DFT results

When Rh2O3(II)-type Ga2O3 is calculated with MACE-MPA-0 (machine-learned potential), the conventional cell volume (20 atoms) is 194.3 Å³. We ran DFT-PBEsol on SrCa5Nb2O8 (space group I4/mmm, tetragonal) and found that its conventional cell volume is 408.4 Å³ and its number of formula units Z is 2. When Ta2IrAl3 (space group P63/mmc) is calculated with DFT-PBEsol, the conventional cell volume is 182.0 Å³ and the number of atoms in the cell is 12. We ran r2SCAN+rVV10 on BaSn2GeBr8 (space group P2/m, monoclinic) and found that its conventional cell volume (Z = 1) is 418.9 Å³ and its volume per atom is 34.91 Å³. We ran DFT-r2SCAN on Cu4ThO8 (space group I4/mmm, tetragonal) and found that its conventional cell volume is 398.3 Å³ and its number of formula units Z is 2. We ran DFT-PBEsol on CeNiC2 (space group Amm2) and found that its conventional cell volume is 100.4 Å³ and its number of atoms in the cell is 8. We ran PET-OMAD-S+D3(BJ) (machine-learned potential) on GeSi3O8 (space group Pmmm) and found that its conventional cell volume is 97.71 Å³ and its number of formula units Z is 1. When AuPTe2O8 (space group P2, monoclinic) is calculated with DFT-PBEsol, the conventional cell volume (Z = 1) is 184.7 Å³. When HgIn2O4 (space group Fd-3m, cubic) is calculated with r2SCAN+rVV10, the conventional cell volume (56 atoms) is 791.8 Å³ and the volume per atom is 14.14 Å³. We ran DFT-PBEsol on ordered Sr0.5Ca0.5ZnCl4 (space group I-4, tetragonal) and found that its conventional cell volume is 568.4 Å³ and its number of atoms in the cell is 24. When K2CN2 (space group C2/m, monoclinic) is calculated with DFT-r2SCAN, the conventional cell volume is 179.2 Å³ and the number of formula units Z is 2. When Rb2Au2Sb (space group P-3m1, trigonal) is calculated with DFT-r2SCAN, the conventional cell volume is 347.0 Å³ and the number of formula units Z is 2.